| Crystal | Symmetry | System | Theory | Remark | Result |
|---|---|---|---|---|---|
| Au2Br3Cl | Pm | at 8 GPa | LDA | - | lowest optical phonon at the zone centre (negative if imaginary) 60.90 cm⁻¹ |
| Y3ScRh4 | P4/mmm | - | r²SCAN | - | interband ε2 (0.5 eV) 78; interband ε2 (0.75 eV) 42; interband ε2 (1 eV) 32; interband ε2 (1.25 eV) 20; interband ε2 (1.5 eV) 14; interband ε2 (2 eV) 9.0 |
| AgS2 | P2/c | - | r²SCAN | - | interband ε2 (0.5 eV) 36; interband ε2 (0.75 eV) 33; interband ε2 (1 eV) 22; interband ε2 (1.25 eV) 16; interband ε2 (1.5 eV) 12; interband ε2 (2 eV) 2.8 |
| amorphous Ni70Co21Si9 | - | - | r²SCAN | a learned potential made the glass | density 8.548 g/cm³; mean coordination 12.089; mean bond length 2.468 Å; formation energy -0.012 eV/atom |
| InPd6Sb2 | P-62m | - | r²SCAN | metallic, and in good metals electrons carry most of the heat | bulk over shear modulus 3.48; longitudinal sound speed 4.23 km/s; transverse sound speed 1.93 km/s; mean sound speed 2.17 km/s; Debye temperature 251 K; minimum lattice thermal conductivity 0.68 W/(m K) |
| NaMn6P7O24 | P21/m | - | r²SCAN+U shifted to the HSE06 gap | - | refractive index at 589 nm (along b) 1.67; refractive index at 589 nm (at 39° from c) 1.68; refractive index at 589 nm (at 21° from a) 1.68 |
| WSi2/SiGe (110) stack | - | - | r²SCAN | - | interface energy 1.81 J/m² |
| Pnma InSbS3(001) on P42/mnm TiO2(100) | - | - | r²SCAN+rVV10 | - | work of separation 0.199 J/m²; shortest distance across 2.94 Å; interface dipole -0.315 eV |
| HfY3N4 | Cmmm | - | r²SCAN | - | highest mode slope 3.7 cm-1/GPa; highest mode Gruneisen parameter 1.20; least Gruneisen parameter of modes from 50 cm-1 1.2; bulk modulus 196 GPa |
| defect chalcopyrite CdGa2S4 | I-4 | holes | r²SCAN+SOC | - | Seebeck coefficient at 300 K (doping 1e+18 per cm³) 677 μV/K; Seebeck coefficient at 300 K (doping 1e+19 per cm³) 479 μV/K; Seebeck coefficient at 300 K (doping 1e+20 per cm³) 286 μV/K; Seebeck coefficient at 300 K (doping 1e+21 per cm³) 118 μV/K |
| ZrCeBa3S6 | R-3c | - | r²SCAN+rVV10 shifted to the HSE06 gap | - | refractive index at 589 nm (across c) 2.32; refractive index at 589 nm (along c) 1.54 |
| Nb2Co | I4/mcm | - | r²SCAN | - | permittivity at 633 nm (ε1) -5.7; permittivity at 633 nm (ε2) 33 |